First-principles data

Calculations on Al3Ca (space group R-3m) with r²SCAN yield a formation energy of -0.26 eV per atom. Calculations on FeNbP2 (space group Pnma) with r²SCAN yield an elastic constant C44 of 128 GPa, an elastic constant C55 of 89.7 GPa and an elastic constant C66 of 153 GPa. With DD-RSH-CAM, we obtain for Ga_{Ge} in GeO (germanous oxide) (space group Pca2_1) (remark: further charges may be stable) a (0/-1) acceptor level above the valence band of 1.34 eV and a (0/-1) acceptor level below the conduction band of 1.91 eV. With r2SCAN+rVV10, we obtain for P-4m2 InGaSb2 (100) [zincblende (110)] on R-3c LaAlO3 (10-14) an interfacial work of separation of 0.69 J m-2, a minimum distance across the interface d_min of 2.20 Å and an interface dipole potential of 0.57 eV.